Sr₂LuAgF₈ (I4/mmm) by PET-MAD-S 1.6+D3(BJ) (machine-learned potential) → unit-cell volume (Z = 2) 354.1 Å³, volume per atom 14.76 Å³
Zr₂Sb₂H (P4̄m2) by r2SCAN+rVV10 → unit cell volume (Z = 1) 95.25 Å³
Ba2Rh (P-3m1) by PET-MAD-S 1.6 (machine-learned potential) → conventional cell volume 364.8 Å³, number of formula units Z 3, volume per atom 40.53 Å³
RhPtAl2 (I4/mmm) by PBEsol → unit cell volume (8 atoms) 109.6 Å³
LiB (lithium monoboride) (P6₃/mmc) by PBEsol → conventional cell volume 42.74 Å³, number of atoms in the cell 4, volume per atom 10.69 Å³
HgCdZn₆Se₈ (P4̄2m) by PBEsol → volume of the unit cell (16 atoms) 380.4 Å³, volume per atom 23.78 Å³
Nb₁₅Fe₁₆Sb₁₆ (I4̄3m) by PBEsol → conventional cell volume 1630 Å³, number of atoms in the cell 94, volume per atom 17.34 Å³
RbYbS₂ (P6₃/mmc) by r2SCAN → unit cell volume 209.8 Å³, number of atoms in the cell 8
Tl3Ag2CuTe3 (P-62m) by r2SCAN+rVV10 → conventional cell volume (9 atoms) 260.6 Å³
Ba2RhSb (Amm2) by r2SCAN+rVV10 → unit cell volume (8 atoms) 267.7 Å³
MoMn₂Pt (P4/mmm) by optB88-vdW (remark: doubtful) → cell volume 53.34 Å³, number of atoms in the cell 4, volume per atom 13.34 Å³
Sr₃SnOSe₄ (Cmcm) by r2SCAN → cell volume V 1165 Å³, number of formula units Z 4, volume per atom 32.35 Å³
Al₃Ga₂N₄P (Imm2) by r2SCAN → unit-cell volume 245.5 Å³, number of formula units Z 2
MgZnO₂ (P4/mmm) by LDA → cell volume V 36.67 Å³, number of formula units Z 1, volume per atom 9.166 Å³
Re2S3Se (P-3m1) by r2SCAN+D3(BJ) → cell volume V 220.5 Å³, number of formula units Z 2
Ra6TmAc(BO3)6 (R-3) by r2SCAN → volume of the conventional unit cell (hexagonal axes) 1516 Å³, number of atoms in the cell 96
fluorite-type cobaltous fluoride by r2SCAN+U → volume of the conventional unit cell (12 atoms) 123.6 Å³
Ga₃AlNAs₃ (Amm2) by PET-MAD-S 1.6 (machine-learned potential) → unit cell volume 315.6 Å³, number of atoms in the cell 16, volume per atom 19.73 Å³
Pb₄Zn₄S₇Se (P3m1) by r2SCAN+rVV10 → volume of the conventional unit cell 416.9 Å³, number of formula units Z 1
CoV₃P₄ (Pm) by r2SCAN → unit cell volume (8 atoms) 103.1 Å³, volume per atom 12.89 Å³
K₃RbCl₈F₄ (I4/mmm) by PET-MAD-S 1.6+D3(BJ) (machine-learned potential) → conventional cell volume 785.2 Å³, number of formula units Z 2
Sn₃HfO₈ (R3̄) by PBEsol → unit cell volume (hexagonal axes, Z = 3) 414.9 Å³
Ba₂ZrGeO₆ (P4/mmm) by SevenNet-0 (machine-learned potential) → unit cell volume 139.1 Å³, number of formula units Z 1
AgYAl (P6₃/mmc) by MACE-MPA-0 (machine-learned potential) → cell volume (6 atoms) 131.0 Å³